DFT results

Q: What does r²SCAN give for LaRhCuSn2 (P4/nmm)?
A: The DOS at the Fermi level is 0.47 per eV per atom.

Q: What does r²SCAN give for the CuV2O6 (101) surface (P-1)?
A: The γ_surf is 0.4 J/m2.

Q: What does r2SCAN+rVV10 give for amorphous Se0.67Ge0.33 (remark: a learned potential made the glass)?
A: The phonon heat capacity C_v(100 K) in the harmonic approximation is 0.216 kJ/(kg K), the phonon heat capacity C_v(150 K) in the harmonic approximation is 0.262 kJ/(kg K), the phonon heat capacity C_v(200 K) in the harmonic approximation is 0.285 kJ/(kg K), the phonon heat capacity C_v(250 K) in the harmonic approximation is 0.298 kJ/(kg K), the phonon heat capacity C_v(300 K) in the harmonic approximation is 0.305 kJ/(kg K) and the phonon heat capacity C_v(400 K) in the harmonic approximation is 0.313 kJ/(kg K).

Q: What does r²SCAN give for CaMg14Zr (P4/mmm)?
A: The DOS at the Fermi level is 0.49 per eV per atom.

Q: What does r²SCAN give for ZnSeO3 (Pbca)?
A: The bulk-to-shear modulus ratio is 2.13, the longitudinal elastic wave velocity (v_l) is 4.43 km/s, the shear-wave speed c_s is 2.38 km/s, the average sound velocity is 2.66 km/s, the Θ_D is 332 K and the minimum lattice thermal conductivity is 0.90 W m-1 K-1.

Task: estimate the r2SCAN+U result for CoSb2O4 (P42/m).
Answer: minimum Sb–O interatomic distance 1.94 Å and minimum Co–O interatomic distance 2.07 Å

Task: estimate the r²SCAN result for Sc5Sb (Cmmm).
Answer: L* value 72, a* coordinate in CIELAB color space 2, b* value 4 and C* (CIELAB color) 5

Task: estimate the r2SCAN with spin–orbit coupling result for SbAsTeSe2 (R3m) (remark: The undoped crystal's own electrons and holes change the coefficient by 10 μV/K or more up to 10¹⁹ per cm³ at 600 K and up to 10²⁰ at 900 K, and the second set's often at heavier doping and lower temperature too. Those values hang on the gap, and on giving electrons and holes the same relaxation time. r2SCAN usually makes a gap too narrow. HSE06 gives these bands a gap of 0.32 eV).
Answer: thermoelectric power of the undoped crystal at room temperature with density-of-states scattering -205 uV/K, thermoelectric power of the undoped crystal at 600 K with density-of-states scattering -138 uV/K and thermoelectric power of the undoped crystal at 900 K with density-of-states scattering -99 uV/K